Calculated properties

DFT-PBEsol predicts that CoNi7 [I4/mmm] has a magnetic moment of 0.8 μ_B/atom.